delafossite CuAlO2 [R-3m, rhombohedral], temperature: 300, mass of: Cu, mass: 27.0 by Boltzmann equation in r²SCAN, with Cu's mass set to 27 -> average lattice thermal conductivity at room temperature (BTE, r2SCAN) with the atomic mass of one element changed 66.58 W m-1 K-1, r2SCAN Boltzmann-transport lattice thermal conductivity κl along the best-conducting direction at room temperature after mass substitution on one element 81.81 W m-1 K-1, κ_lat along the lowest-conductivity axis (T = 300 K, BTE, r²SCAN, mass of one atomic species changed) 58.96 W m-1 K-1, ratio of κph along the most conductive direction to that along the least conductive at room temperature with one element assigned a different mass (Boltzmann transport, r²SCAN meta-GGA) 1.39, κ_lat (avg., isotopically pure, 300 K, r2SCAN-BTE, mass of one element modified) 67.13 W m-1 K-1, mean relative phonon linewidth at room temperature (BTE, r2SCAN, one element's mass changed) 1.44 %